Simulation summary

monoclinic zinc zirconium niobium oxide (ZnZrNb2O8) (space group #3), Al_Zn
functional: r2SCAN with HSE06 band edges
remark: further charges may be stable
zero phonon line (hole capture at charge 0): 4.11 eV
relaxation energy (hole capture at charge 0): 0.80 eV
mean phonon energy (hole capture at charge 0): 81 meV
lower bound on the Huang Rhys factor (hole capture at charge 0): 9.8
classical barrier to nonradiative capture (hole capture at charge 0): 3.45 eV
emission peak if radiative (hole capture at charge 0): 3.31 eV